crystal	symmetry	method	result
PbAuAsO4	P2/c	r²SCAN shifted to the HSE06 gap	RI at 589 nm (almost normal to the bc plane) 2.01; index of refraction along b at a wavelength of 589 nm 2.10; refractive index at 3° from [001] at a wavelength of 589 nm 2.34
C7H6ClN3	P2_1/c	r²SCAN+rVV10 shifted to the HSE06 gap	na(589 nm) 1.64; refractive index at 589 nm normal to the ab plane 2.00; index of refraction along b at a wavelength of 589 nm 2.02
LiPuO2	P2_1/c	r²SCAN shifted to the HSE06 gap	RI at 589 nm (almost normal to the bc plane) 2.25; index of refraction along b at a wavelength of 589 nm 2.26; refractive index at 6° from [001] at a wavelength of 589 nm 2.38
SrCaTe4	P4/nbm	r²SCAN+rVV10 shifted to the HSE06 gap	n⊥c (λ = 589 nm) 4.43; c-axis refractive index at 589 nm 2.83